Computed values

Calculations on Zr2Se3 (C2/c) with r2SCAN meta-GGA yield a hull distance of 49 meV atom⁻¹, a cohesion energy of 5.33 eV/atom, a density of states at the Fermi energy of 0.45 per eV per atom, a bare Sommerfeld coefficient of 5.25 mJ/(mol K²) and a density of 6.02 g cm⁻³.
Calculations on Ba2DyReO6 (Fm-3m) with r2SCAN meta-GGA yield a hull distance of 0.0 meV atom⁻¹, a density of states at the Fermi energy of 0.41 per eV per atom, a bare Sommerfeld coefficient of 9.7 mJ/(mol K²), a density of 8.12 g cm⁻³, a total mag. moment w/o 4f contribution of 0.00 μB per formula unit and a DFT+SOC formation energy of -2.924 eV/atom.
With r2SCAN meta-GGA, we obtain for IrAl2 (Pnma) a hull distance of 38 meV atom⁻¹, a cohesion energy of 5.61 eV/atom, a density of states at the Fermi energy of 0.22 per eV per atom, a bare Sommerfeld coefficient of 1.56 mJ/(mol K²), a density of 9.24 g cm⁻³ and a DFT+SOC formation energy of -0.828 eV/atom.
With r2SCAN meta-GGA, we obtain for Cd3 F12 Na5 (P6̄2m) a hull distance of 43 meV atom⁻¹, a cohesion energy of 3.51 eV/atom, a density of states at the Fermi energy of 0.50 per eV per atom, a bare Sommerfeld coefficient of 23.4 mJ/(mol K²) and a density of 4.18 g cm⁻³.
Calculations on La2 Ni1 S1 (Cmcm) with r2SCAN meta-GGA yield a hull distance of 48 meV atom⁻¹, a cohesion energy of 5.17 eV/atom, a density of states at the Fermi energy of 0.73 per eV per atom, a bare Sommerfeld coefficient of 6.92 mJ/(mol K²) and a density of 6.17 g cm⁻³.
Calculations on Ba4 In1 Sn1 (C2/c) with r2SCAN meta-GGA yield a hull distance of 83 meV atom⁻¹, a cohesion energy of 2.82 eV/atom, a density of states at the Fermi energy of 0.41 per eV per atom, a bare Sommerfeld coefficient of 5.82 mJ/(mol K²), a density of 4.36 g cm⁻³ and a DFT+SOC formation energy of -0.524 eV/atom.
Calculations on Cr1 Ru3 (P6₃/mmc) with r2SCAN meta-GGA yield a hull distance of 41 meV atom⁻¹, a cohesion energy of 5.55 eV/atom, a density of states at the Fermi energy of 0.76 per eV per atom, a bare Sommerfeld coefficient of 7.20 mJ/(mol K²) and a density of 11 g cm⁻³.
Calculations on Al1 Au1 Cu1 Ti1 (F4̄3m) with r2SCAN meta-GGA yield a hull distance of 46 meV atom⁻¹, a cohesion energy of 4.28 eV/atom, a density of states at the Fermi energy of 0.46 per eV per atom, a bare Sommerfeld coefficient of 4.32 mJ/(mol K²), a density of 9.26 g cm⁻³ and a DFT+SOC formation energy of -0.409 eV/atom.
Calculations on Ba2Au6SiBi (R-3m) with r2SCAN meta-GGA yield a hull distance of 43 meV atom⁻¹, a cohesion energy of 3.72 eV/atom, a density of states at the Fermi energy of 0.25 per eV per atom, a bare Sommerfeld coefficient of 5.9 mJ/(mol K²), a density of 11.02 g cm⁻³ and a DFT+SOC formation energy of -0.547 eV/atom.
Calculations on Mo7 Nb9 (Pm3̄m) with r2SCAN meta-GGA yield a hull distance of 11 meV atom⁻¹, a cohesion energy of 6.19 eV/atom, a density of states at the Fermi energy of 0.61 per eV per atom, a bare Sommerfeld coefficient of 22.9 mJ/(mol K²) and a density of 9.30 g cm⁻³.
With r2SCAN meta-GGA, we obtain for CaNb6Sn6 (P6/mmm) a hull distance of 0.0 meV atom⁻¹, a cohesion energy of 4.92 eV/atom, a density of states at the Fermi energy of 0.38 per eV per atom, a bare Sommerfeld coefficient of 11.6 mJ/(mol K²), a density of 7.71 g cm⁻³ and a DFT+SOC formation energy of -0.284 eV/atom.
Calculations on Ga9 Pd2 Sr3 (Immm) with r2SCAN meta-GGA yield a hull distance of 64 meV atom⁻¹, a cohesion energy of 3.35 eV/atom, a density of states at the Fermi energy of 0.35 per eV per atom, a bare Sommerfeld coefficient of 11.5 mJ/(mol K²) and a density of 6.51 g cm⁻³.